* Hf2TiO6 (Pca21, no. 29): HSE06 unit cell volume (Z = 4) 391.7 Å³, volume per atom 10.88 Å³
* C1b MnNiSb: LDA unit cell volume 190.3 Å³, number of formula units Z 4
* B1 TiC: PBEsol volume of the conventional unit cell 79.21 Å³, number of formula units Z 4
* Ba2(SeO3)(SeO4) (Pmc21, no. 26): r2SCANh volume of the conventional unit cell (22 atoms) 373.8 Å³
* La2ScAlO6 (P4/mmm, no. 123): CHGNet 0.3.0 (machine-learned potential) unit cell volume (Z = 1) 123.6 Å³
* NbHgI4 (C2/m, no. 12): rev-vdW-DF2 cell volume V 439.1 Å³, number of atoms in the cell 12, volume per atom 36.59 Å³
* ZrSn2CuN (P4/mmm): PBEsol unit-cell volume 91.30 Å³, number of atoms in the cell 5
* NaLiNb2O6 (R3, no. 146): PBE unit cell volume (hexagonal axes) 352.2 Å³, number of atoms in the cell 30